DFT results

compound; symmetry; case; functional; result
Fe6Ca5O14; Cmc2_1, No. 36; (110) slab; r2SCAN; surface ionization energy 4.95 eV
Mg2AsSbO6; R-3, No. 148; -; EV93; calculated smallest direct gap 2.196 eV